DFT results

We ran r2SCAN+rVV10 on Tl2S (#164) and found that its energy barrier for interlayer sliding is 3.03 meV/Å² and its energy barrier for interlayer sliding at the more resistant gap if two exist is 3.03 meV/Å².
When CsHg (R-3m) is calculated with DFT (r2SCAN), the energy barrier for interlayer sliding is 0.09 meV/Å² and the energy barrier for interlayer sliding at the more resistant gap if two exist is 0.09 meV/Å².